Computed values

Q: What does r²SCAN+rVV10 give for KLi2Ag3S3 [P63/mcm]?
A: The net magnetic moment is 0.0 μB/atom.

Q: What does phonons alone in PBEsol, at 300 K give for KHf3N4 [R-3m]?
A: The mean free path of electrons at 300 K is 2.3 nm.

Task: estimate the DFT (PBE) result for ordered Ba₀.₅Sr₀.₅O [P6₃/mmc, No. 194].
Answer: computed least direct gap 2.55 eV

Q: What does r2SCAN meta-GGA give for Zn₂GaB₃S₈ [P4̄, No. 81]?
A: The density is 3.44 g/cm³, the energy above competing phases is 48 meV/atom and the cohesive energy is 4.08 eV/atom.

Task: estimate the r²SCAN+rVV10 result for CuNi₄O₅ [I4/m, No. 87].
Answer: density 6.97 g/cm³ and cohesive energy 4.89 eV/atom

Task: estimate the optB88-vdW result for NaCl-type titanium monoboride.
Answer: density of states within about 0.2 eV of the Fermi level 0.616 states/eV per atom, mean Fermi velocity 5.709 10⁵ m/s, shear modulus (Hill average) 81.50 GPa, Young's modulus (Hill average) 211.3 GPa, elastic constant C11 405.8 GPa and elastic constant C12 56.81 GPa
Measurements on TiB (phase not stated) find a Young's modulus of 371 GPa (reinforcing phase in titanium alloy).

Q: What does r2SCAN meta-GGA give for Rb₃Mn₂Br₇ [P6₃, No. 173]?
A: The volume is 37 Å³/atom.

Q: What does HSE06 hybrid DFT give for uranyl dichloride (UO₂Cl₂) [Pnma, No. 62]?
A: The computed band gap is 3.5 eV.

Q: What does r²SCAN+rVV10 give for TeOF2 [P212121]?
A: The net magnetic moment is 0.0 μB/atom.

Task: estimate the r²SCAN, with polar phonons by Feynman's polaron result for MgZrN₂ [I4₁/amd, No. 141].
Answer: mass of the electrons' large polaron 0.334 mₑ

Q: What does HSE06@PBE give for hafnium(IV) carbide (HfC) [P6₃mc, No. 186]?
A: The computed smallest direct gap is 1.305 eV.

Q: What does optB88-vdW give for MoGeSi [Cmmm, No. 65] (uniaxial ε_[001] = +2.4%, ε_⊥ = 0)?
A: The density of states within about 0.2 eV of the Fermi level is 0.146 states/eV per atom.

Task: estimate the r²SCAN+U result for Na₅V₂F₉ [Cm, No. 8].
Answer: largest atomic moment 2.24 μB, magnetisation 0.00 T and lead of parallel spins over the best other order -52 meV per magnetic atom

Task: estimate the r2SCAN meta-GGA result for ZrCo₂Be₂ [C2/m, No. 12].
Answer: density 6.31 g/cm³, energy above competing phases 122 meV/atom, cohesive energy 4.71 eV/atom and states at Fermi level 0.38 per eV per atom

Q: What does r²SCAN+rVV10 give for CsLaCdS₃ [Cmcm, No. 63]?
A: The net magnetic moment is 0.0 μB/atom.

Task: estimate the Boltzmann equation in PET-MAD, on a structure that the potential relaxed and DFT didn't result for NaCa₃SiAs [R3m, No. 160] (temperature: 300).
Answer: share of the lattice thermal conductivity that is tunnelling between modes at 300 K by the Boltzmann equation in a learned potential 5 %, share of the heat-carrying phonons' scattering that is by four-phonon collisions at 300 K by the Boltzmann equation in a learned potential 7 % and free path beyond which half of the heat is carried at 300 K by the Boltzmann equation in a learned potential 26.2 nm

Q: What does r2SCAN meta-GGA give for Y4Ni2TlGe4 [C2/m]?
A: The volume is 20 Å³/atom.

Q: What does DFT (PBE) give for ordered Sc₃Ga₀.₅Al₀.₅ [P6̄m2, No. 187]?
A: The net magnetic moment is 0.3 μB/atom.

Task: estimate the r²SCAN+U result for Li₄Fe₃O₇ [C2/m, No. 12].
Answer: density 4.26 g/cm³

Task: estimate the HSE06 hybrid DFT result for Li₂Mg₃CuAs₃ [P3m1, No. 156].
Answer: computed band gap 1.6 eV

Task: estimate the r2SCAN meta-GGA result for Rb₂NiAs₂ [Cmcm, No. 63].
Answer: computed band gap 0.5 eV

Q: What does GW (G0W0 from PBE) give for cubic indium monophosphide [F4̄3m, No. 216]?
A: The computed band gap is 1.2 eV.
In the lab, InP (F-43m) shows a band gap of 1.35 eV (300 K).

Task: estimate the DFT (PBEsol) result for GaAlNP [Pmm2, No. 25].
Answer: lowest optical phonon at the zone centre (negative if imaginary) 150.9 cm⁻¹

Task: estimate the r2SCAN meta-GGA result for lutecium (Lu) [P6₃/mmc, No. 194] (P = 4 GPa) (remark: without LO-TO splitting).
Answer: highest zone-center phonon frequency 142 cm-1